First-principles data

Sr3WN4 in Pmn21, no. 31
functional: r2SCAN
mean net atomic charge of Sr from Bader analysis: 1.48 e
mean net atomic charge of W from Bader analysis: 2.37 e
mean net atomic charge of N from Bader analysis: -1.71 e

Pd9Cu2Bi in P4/mmm, no. 123
functional: r2SCAN
mean net atomic charge of Pd from Bader analysis: -0.15 e
mean net atomic charge of Cu from Bader analysis: 0.31 e
mean net atomic charge of Bi from Bader analysis: 0.72 e

La3MnS6 in Cmc21, no. 36
functional: r2SCAN+rVV10
mean net atomic charge of La from Bader analysis: 1.94 e
mean net atomic charge of Mn from Bader analysis: 1.26 e
mean net atomic charge of S from Bader analysis: -1.18 e

Zr4CuAl2 in I4mm
functional: r2SCAN
mean net atomic charge of Zr from Bader analysis: 0.70 e
mean net atomic charge of Cu from Bader analysis: -1.17 e
mean net atomic charge of Al from Bader analysis: -0.81 e